We ran DFT-r2SCAN on Ag14Mn2Se9 [P-3] and found that its DOS at the Fermi level is 0.008 per eV per atom.
We ran r2SCAN+rVV10 on K2MnTe2 [Ibam] and found that its energy above the hull (EAH) is 0.0 meV/atom, its atomisation energy per atom is 3.14 eV/atom, its crystal density is 3.64 g/cm3 and its energy of formation including the spin-orbit interaction is -1.066 eV/atom.
We ran DFT-HSE06 on Pu2Br2Cl3 [C2/m] and found that its theoretical direct gap Eg^dir is 0.70 eV.
When the (010) surface plane of Ca2GaAl2 [C2/m] (8.9 Å thick film) is calculated with PET-OMat-S (machine-learned potential), the specific surface energy is 0.8 J m⁻².